First-principles data

formula & symmetry & theory & remark & result \\
\hline
YMg4Cu & Pmma & DFT-r2SCAN & - & hull distance 19 meV atom⁻¹; cohesive energy Ec 2.58 eV atom⁻¹; electronic DOS g(EF) 0.49 per eV per atom; γ_bare 7.02 mJ/(mol K²); calculated density 3.15 g/cm^3 \\
V4GeSiC2 & P-6m2 & DFT-r2SCAN & - & hull distance 32 meV atom⁻¹; cohesive energy Ec 5.87 eV atom⁻¹; electronic DOS g(EF) 0.57 per eV per atom; γ_bare 10.80 mJ/(mol K²); calculated density 5.95 g/cm^3 \\
CoAgZn6 & P-6m2 & DFT-r2SCAN & - & hull distance 66 meV atom⁻¹; cohesive energy Ec 2.05 eV atom⁻¹; electronic DOS g(EF) 0.39 per eV per atom; γ_bare 7.36 mJ/(mol K²); calculated density 8.40 g/cm^3 \\
MgAu3In5 & C2/c & DFT-r2SCAN & - & hull distance 0.0 meV atom⁻¹; cohesive energy Ec 3.03 eV atom⁻¹; electronic DOS g(EF) 0.33 per eV per atom; γ_bare 7.02 mJ/(mol K²); calculated density 9.49 g/cm^3; E_form (SOC) -0.391 eV atom⁻¹ \\
Pd8SnTe2 & C2/m & DFT-r2SCAN & - & hull distance 15 meV atom⁻¹; cohesive energy Ec 4.05 eV atom⁻¹; electronic DOS g(EF) 0.36 per eV per atom; γ_bare 9.2 mJ/(mol K²); calculated density 10.78 g/cm^3; E_form (SOC) -0.351 eV atom⁻¹ \\
K3Fe5F15 & Pbam & r2SCAN+U & - & hull distance 5 meV atom⁻¹; electronic DOS g(EF) 0.35 per eV per atom; γ_bare 19.1 mJ/(mol K²); calculated density 3.51 g/cm^3 \\
Au4InGe & C2/m & DFT-r2SCAN & - & hull distance 69 meV atom⁻¹; cohesive energy Ec 3.35 eV atom⁻¹; electronic DOS g(EF) 0.28 per eV per atom; γ_bare 4.02 mJ/(mol K²); calculated density 13.41 g/cm^3; E_form (SOC) -0.027 eV atom⁻¹ \\
Y2AuIn & P4/mmm & DFT-r2SCAN & - & hull distance 27 meV atom⁻¹; cohesive energy Ec 4.28 eV atom⁻¹; electronic DOS g(EF) 0.57 per eV per atom; γ_bare 5.36 mJ/(mol K²); calculated density 8.17 g/cm^3; E_form (SOC) -0.783 eV atom⁻¹ \\
Rb3CaPu2S6 & C2/m & r2SCAN+rVV10 & - & hull distance 0.0 meV atom⁻¹; cohesive energy Ec 4.48 eV atom⁻¹; electronic DOS g(EF) 0.52 per eV per atom; γ_bare 14.6 mJ/(mol K²); calculated density 4.86 g/cm^3; E_form (SOC) -1.941 eV atom⁻¹ \\
Sc3GeN2 & P63/mmc & DFT-r2SCAN & - & hull distance 47 meV atom⁻¹; cohesive energy Ec 5.96 eV atom⁻¹; electronic DOS g(EF) 0.18 per eV per atom; γ_bare 2.58 mJ/(mol K²); calculated density 4.66 g/cm^3 \\
BaPd4As6 & C2/c & DFT-r2SCAN & - & hull distance 0.0 meV atom⁻¹; cohesive energy Ec 3.85 eV atom⁻¹; electronic DOS g(EF) 0.013 per eV per atom; γ_bare 0.3 mJ/(mol K²); calculated density 7.59 g/cm^3 \\
NaLi3Ge2 & Pnma & DFT-r2SCAN & - & hull distance 0.0 meV atom⁻¹; cohesive energy Ec 2.61 eV atom⁻¹; electronic DOS g(EF) 0.17 per eV per atom; γ_bare 2.34 mJ/(mol K²); calculated density 2.89 g/cm^3 \\
Ba3ZnTe2O9 & P-3m1 & DFT-r2SCAN & - & hull distance 88 meV atom⁻¹; cohesive energy Ec 4.60 eV atom⁻¹; electronic DOS g(EF) 0.018 per eV per atom; γ_bare 0.6 mJ/(mol K²); calculated density 6.75 g/cm^3; E_form (SOC) -2.074 eV atom⁻¹ \\
MgMo4Rh5 & P4/mmm & DFT-r2SCAN & - & hull distance 31 meV atom⁻¹; cohesive energy Ec 5.37 eV atom⁻¹; electronic DOS g(EF) 0.53 per eV per atom; γ_bare 12.5 mJ/(mol K²); calculated density 10.53 g/cm^3 \\
RhPdZn6 & P4/mmm & DFT-r2SCAN & - & hull distance 28 meV atom⁻¹; cohesive energy Ec 2.65 eV atom⁻¹; electronic DOS g(EF) 0.35 per eV per atom; γ_bare 6.64 mJ/(mol K²); calculated density 9.14 g/cm^3 \\
CrNbTe4 & P2/m & r2SCAN+rVV10 & - & hull distance 50 meV atom⁻¹; cohesive energy Ec 3.85 eV atom⁻¹; electronic DOS g(EF) 0.23 per eV per atom; γ_bare 3.24 mJ/(mol K²); calculated density 6.60 g/cm^3; E_form (SOC) -0.423 eV atom⁻¹ \\
MnP-type MoAs & Pnma & DFT-r2SCAN & - & hull distance 44 meV atom⁻¹; cohesive energy Ec 4.52 eV atom⁻¹; electronic DOS g(EF) 0.51 per eV per atom; γ_bare 2.40 mJ/(mol K²); calculated density 8.72 g/cm^3 \\
La8Ir3PtTe4 & R-3m & r2SCAN+rVV10 & - & hull distance 25 meV atom⁻¹; cohesive energy Ec 5.90 eV atom⁻¹; electronic DOS g(EF) 0.79 per eV per atom; γ_bare 29.9 mJ/(mol K²); calculated density 8.25 g/cm^3; E_form (SOC) -1.320 eV atom⁻¹ \\
SrIrGa & P-6m2 & DFT-r2SCAN & - & hull distance 58 meV atom⁻¹; cohesive energy Ec 4.47 eV atom⁻¹; electronic DOS g(EF) 0.39 per eV per atom; γ_bare 2.76 mJ/(mol K²); calculated density 8.17 g/cm^3; E_form (SOC) -0.526 eV atom⁻¹ \\
TaNbRuPt & Pmmm & DFT-r2SCAN & - & hull distance 80 meV atom⁻¹; cohesive energy Ec 7.08 eV atom⁻¹; electronic DOS g(EF) 0.76 per eV per atom; γ_bare 7.20 mJ/(mol K²); calculated density 14.87 g/cm^3; E_form (SOC) -0.492 eV atom⁻¹ \\
LaCoZn & P-62m & DFT-r2SCAN & - & hull distance 166 meV atom⁻¹; cohesive energy Ec 3.44 eV atom⁻¹; electronic DOS g(EF) 0.66 per eV per atom; γ_bare 4.65 mJ/(mol K²); calculated density 7.23 g/cm^3 \\
BaNi2Si2 & Cmcm & DFT-r2SCAN & - & hull distance 0.0 meV atom⁻¹; cohesive energy Ec 4.73 eV atom⁻¹; electronic DOS g(EF) 0.31 per eV per atom; γ_bare 3.70 mJ/(mol K²); calculated density 5.23 g/cm^3 \\
Zr6PdAl2 & P-62m & DFT-r2SCAN & - & hull distance 22 meV atom⁻¹; cohesive energy Ec 5.46 eV atom⁻¹; electronic DOS g(EF) 0.99 per eV per atom; γ_bare 20.97 mJ/(mol K²); calculated density 6.24 g/cm^3 \\
PrAuIn & P-62m & DFT-r2SCAN & 4f levels left out & hull distance 0.0 meV atom⁻¹; electronic DOS g(EF) 0.48 per eV per atom; γ_bare 3.39 mJ/(mol K²); calculated density 10.13 g/cm^3; E_form (SOC) -0.844 eV atom⁻¹ \\